Simulation summary

Crystal	Symmetry	Functional	Remark	Result
hexagonal AcBr$_3$	P6$_3$/m, no. 176	r²SCAN	-	cell volume V (Z = 2) 273.9 Å³
monoclinic Cu(OCN)$_2$	C2/m, no. 12	r2SCAN+rVV10	-	unit cell volume 169.7 Å³; number of atoms in the cell 14; volume per atom 12.12 Å³
Na4CuBr5	R3m	PET-MAD-S 1.6 (machine-learned potential)	-	unit cell volume (hexagonal axes, 30 atoms) 944.4 Å³
Be2SeS	I-42d	r²SCAN	-	volume of the conventional unit cell 253.0 Å³; number of formula units Z 4; volume per atom 15.81 Å³
CsCl-type CuBe	-	r²SCAN	-	conventional cell volume (Z = 1) 19.10 Å³
monoclinic PdCdCu$_3$	C2/c, no. 15	r²SCAN	-	volume of the conventional unit cell 275.3 Å³; number of formula units Z 4; volume per atom 13.76 Å³
tetragonal Mn$_2$NbSn	P4$_2$/mmc, no. 131	r²SCAN	-	conventional cell volume 137.8 Å³; number of atoms in the cell 8
monoclinic Y$_4$GaSi$_3$	Cm, no. 8	GGA-PBEsol	doubtful: it relaxed to a cell whose proportions differ from the given one's by over 8%	unit cell volume (16 atoms) 345.2 Å³
trigonal ScGaSi$_2$	P$\bar{3}$m1, no. 164	GGA-PBEsol	-	unit cell volume (Z = 2) 138.7 Å³
cubic Sc$_3$TlC	Pm$\bar{3}$m, no. 221	rev-vdW-DF2	-	unit cell volume (Z = 1) 92.91 Å³
monoclinic BiSb$_3$Se$_4$Te$_2$	Pm, no. 6	DFT-LDA	-	cell volume (10 atoms) 277.1 Å³
UCoGe	Pnma	MACE-MPA-0 (machine-learned potential)	-	cell volume (Z = 4) 204.8 Å³
tetragonal La$_2$Pt$_3$MnSi$_4$	P$\bar{4}$m2, no. 115	GGA-PBEsol	-	unit cell volume (10 atoms) 176.9 Å³
orthorhombic Zr$_3$Co$_3$ZnHg$_2$	Amm2, no. 38	HSE	doubtful	unit-cell volume 316.8 Å³; number of atoms in the cell 18
orthorhombic LaCo$_2$As$_3$	Pmmn, no. 59	r2SCAN+rVV10	-	unit cell volume (Z = 2) 210.2 Å³; volume per atom 17.52 Å³
hexagonal ZrSiC$_2$	P6$_3$mc, no. 186	vdW-DF2	-	conventional cell volume 113.0 Å³; number of formula units Z 2
hexagonal CuZr$_2$MoN$_4$	P6$_3$/mmc, no. 194	r²SCAN	-	volume of the conventional unit cell (16 atoms) 199.7 Å³; volume per atom 12.48 Å³
HfTi5Si4	P4/m	PET-MAD-S 1.6 (machine-learned potential)	-	unit cell volume 156.6 Å³; number of formula units Z 1
orthorhombic SiSnO$_4$	Cmmm, no. 65	r²SCAN	-	unit-cell volume 118.2 Å³; number of formula units Z 2
trigonal Zn$_8$S$_5$Se$_3$	P3m1, no. 156	PET-OMat-S+D3(BJ) (machine-learned potential)	-	cell volume V 330.0 Å³; number of formula units Z 1
orthorhombic Sr$_5$Ca$_4$Mg$_2$	Pbam, no. 55	r²SCAN	-	cell volume (Z = 2) 997.3 Å³; volume per atom 45.33 Å³
orthorhombic MnPd$_2$PtO$_6$	Cmmm, no. 65	OFR2	-	conventional cell volume (20 atoms) 222.2 Å³
HgSnZn2Te4	I-4	DFT-LDA	-	unit cell volume (Z = 2) 509.4 Å³; volume per atom 31.84 Å³
monoclinic NaLi$_3$Sr$_2$Se$_4$	Cm, no. 8	PET-MAD-S 1.6 (machine-learned potential)	-	cell volume 488.6 Å³; number of atoms in the cell 20